First-principles data

formula & symmetry & system & functional & remark & result \\
\hline
Eu2AgSi3 & Fddd & - & r²SCAN & - & rigidity modulus 49.3 GPa; elastic modulus (E) 119 GPa; lateral contraction ratio ν 0.20; crystallographic density Dx 6.17 g/cm3; bulk modulus of elasticity 62.9 GPa; AU 0.43 \\
scheelite-type NaTcO4 & I41/a & electrons & r²SCAN + spin-orbit coupling & - & Seebeck coefficient at room temperature and a carrier concentration of 1e+18 cm⁻³ -629 μV/K; Seebeck coefficient at room temperature and a carrier concentration of 1e+19 cm⁻³ -431 μV/K; Seebeck coefficient at room temperature and a carrier concentration of 1e+20 cm⁻³ -238 μV/K; Seebeck coefficient at room temperature and a carrier concentration of 1e+21 cm⁻³ -78 μV/K \\
Hf3Cu4Ga2 & C2/m & - & r²SCAN & - & unscreened plasma frequency 3.43 eV; RMS Fermi velocity 3.68 ×10⁵ m/s; resistivity–mean free path product (ρλ) 16.5 ×10⁻¹⁶ Ω m²; minimum plasma frequency 2.99 eV; largest intraband plasma frequency 3.81 eV; resistivity × MFP along the best axis 13.3 ×10⁻¹⁶ Ω m² \\
ordered Ta0.5Nb0.5BiO5 & Amm2 & - & LDA & doubtful & hole effective mass mh* harmonically averaged over directions 2.673 m₀ \\
NbRu6Al5 & Immm & - & r²SCAN & - & B0 229 GPa \\
(01-1) La8Cu3O16 surface & P1 & O-terminated, with La and O beneath, from the bulk band edges & r²SCAN & - & E_vac − E_CBM 3.71 eV \\
Ba3Gd2IrO9 & P-3m1 & - & r²SCAN & - & net spin moment 0.73 Bohr magnetons per atom \\
RbCaCdF6 & Imma & - & r²SCAN & - & mean atoms-in-molecules (AIM) charge on Rb 0.93 e; mean atoms-in-molecules (AIM) charge on Ca 1.71 e; mean atoms-in-molecules (AIM) charge on Cd 1.64 e; mean atoms-in-molecules (AIM) charge on F -0.71 e \\
Hg3Be3Se4Te2 & P3m1 & - & r²SCAN & - & atomic volume 24.8 Å³ per atom \\
tetragonal Ba2SnO4(001) with a TaN(10-10) (P-6m2) overlayer & - & - & r²SCAN+rVV10 with HSE06 band edges & this method failed a lab check: a barrier's change between two metals on one substrate & n-type Schottky barrier height 1.35 eV; p-type Schottky barrier height 3.07 eV \\
Ag3NbSe4 & P-43m & - & r²SCAN & - & computed bandgap 1.59 eV \\
CaNiRhAs2 & P4/nmm & - & r²SCAN & - & minimum nickel–arsenic bond distance d_min 2.31 Å; minimum rhodium–arsenic bond distance d_min 2.50 Å; minimum calcium–arsenic bond distance d_min 3.13 Å \\